Calculated properties

orthorhombic Y₂TeSe₂ in Immm, No. 71, Se_Te | r2SCAN+rVV10 with HSE06 band edges | transition level above valence band (+1/0): 0.04 eV | transition level below conduction band (+1/0): 2.10 eV
tetragonal Ba₄P₂O (001) in I4/mmm, No. 139, outermost layer Ba, subsurface P | r2SCAN+rVV10 | surface energy: 0.5 J/m²
tetragonal Rh₂TiAl (001) in I4/mmm, No. 139, outermost layer half a plane of TiAl, subsurface 2 Rh | r²SCAN | tensile surface stress averaged over directions: 0.1 N/m
monoclinic zinc succinate (ZnH₄C₄O₄) in C2, No. 5 | r²SCAN | mean Bader charge (Zn): 1.40 e | mean Bader charge (H): 0.07 e | mean Bader charge (C): 0.85 e | mean Bader charge (O): -1.27 e
Hg3Sc2S6 in R-3 | r2SCAN+rVV10 | bulk modulus: 51 GPa
β-LAH | r2SCAN+rVV10 | formation energy: -0.2 eV per atom [experiment: LiAlH4 (P21/c): formation enthalpy = -116.3 kJ/mol (298.15 K)]
monoclinic Ta₅Mo₂ in C2/m, No. 12 | r²SCAN | colour CIELAB (L*): 78 | colour CIELAB (a*): 0.00 | colour CIELAB (b*): 2 | colour CIELAB (C*): 2
tetragonal Fr₂YbCl₄ in I4/mmm, No. 139 | r2SCAN+rVV10 | mean Bader charge (Fr): 0.88 e | mean Bader charge (Yb): 1.59 e | mean Bader charge (Cl): -0.84 e
monoclinic Hf₂TiS₆ in C2/m, No. 12, Hfᵢ | r2SCAN+rVV10 with HSE06 band edges (remark: further charges may be stable) | transition level above valence band (+1/0): 1.30 eV | transition level below conduction band (+1/0): 0.00 eV
TiGeO4 in Cmmm, at 600 K | r²SCAN | median speed (heat carriers along the worst direction): 3.3 km/s | median lifetime (heat carriers along the worst direction): 2.3 ps
monoclinic Rb₂YScTe₄ in P2/m, No. 10 | r2SCAN shifted to the HSE06 gap with spin–orbit coupling | calculated onset above band gap: 0.61 eV | onset of direct absorption at 10 per μm: 2.46 eV | direct absorption at 589 nm: 1.2 per μm | efficiency of an ideal solar cell 0.5 μm thick by direct absorption: 16.2 %
rhombohedral ThOsH₆ in R3̄m, No. 166, 189Os Mössbauer effect | r²SCAN | isomer shift against a source of ¹⁸⁹Ir (Os): -0.34 mm/s